At the r²SCAN+rVV10 level, Y4SiCl6 [Pbam] shows a magnetic moment of 0.00 μB/formula unit.

According to r²SCAN+rVV10, C20H20N2NiO10 [P-1] has a total spin moment per formula unit of 2.00 μB.